Calculated properties

## MgAsH (space group Ama2, No. 40)
DFT-r2SCAN results
theoretical density: 2.88 g/cm³
energy relative to competing phases: 81 meV atom⁻¹
cohesive energy: 2.67 eV atom⁻¹

## Lu2TiO5 (space group P-1)
DFT-r2SCAN results
theoretical direct gap Eg^dir: 3.28 eV

## tantalum arsenide (space group I4_1md, No. 109), Ge incorporated on the As sublattice, 1 out of 18
DFT-PBE results
lattice parameter a: 3.467 Å
lattice parameter c: 11.74 Å
average distance from the impurity site to the 6 nearest atoms: 2.636 Å
relative variation of the volume per atom: -0.018 %

## ZrRu3C (space group Pm-3m, No. 221)
DFT-r2SCAN results
theoretical bandgap: 0.00 eV

## MnIn2SnP4 (space group I-4)
DFT-r2SCAN results
rigidity modulus: 31 GPa
elastic modulus (E): 81 GPa

## RbYS2 (space group R-3m, No. 166)
DFT-PBEsol results
Hill shear modulus: 28.83 GPa
isotropic Young's modulus in the Voigt–Reuss–Hill (VRH) scheme: 71.66 GPa
single-crystal elastic constant C11: 90.34 GPa
single-crystal elastic constant C12: 24.93 GPa
single-crystal elastic constant C13: 26.20 GPa

## Ti3Re3GeSi2 (space group P-62m, No. 189)
DFT-r2SCAN results
formation energy per atom: -0.63 eV atom⁻¹

## BiMg2InO6 (space group R3)
DFT-r2SCAN results
conduction-band effective mass: 0.36 m_e

## Al2PSb (space group R-3m)
DFT-PBEsol results
electron-phonon resistivity at 300 K: 18.5 μΩ-cm

## PrPt5 (space group P6/mmm)
DFT-r2SCAN results
remark: 4f moments left out
magnetic moment: 0.00 μB per atom

## UNiSbN (space group P4/nmm, No. 129)
r2SCAN+rVV10 results
magnetic moment: 0.00 μB per atom

## LaCu2 (space group P6/mmm, No. 191), lattice parameters set to LaGa2 values
DFT (LDA) results
DOS near EF (about ±0.2 eV): 0.702 states/eV per atom
⟨vF⟩: 4.575 10⁵ m/s
Hill shear modulus: 6.46 GPa
isotropic Young's modulus in the Voigt–Reuss–Hill (VRH) scheme: 18.43 GPa
single-crystal elastic constant C11: 66.38 GPa
single-crystal elastic constant C12: 59.73 GPa

## GeSi5C6 (space group P3m1, No. 156), lattice parameters set to SnSi5C6 values
HSE06@PBE results
theoretical smallest direct gap: 4.123 eV

## iron dinitride (space group Pnnm, No. 58)
DFT-r2SCAN results
elastic modulus (E): 366 GPa

## CaCdO2 (space group P4/mmm, No. 123), +1.2% (001) biaxial strain
DFT-PBE results
lowest q = 0 optical phonon frequency ν_opt (minus sign if imaginary): 123.9 cm^-1

## Na2CuSbCl6 (space group R3, No. 146)
r2SCAN+rVV10 results
theoretical density: 2.98 g/cm³
energy relative to competing phases: 40 meV atom⁻¹
cohesive energy: 3.09 eV atom⁻¹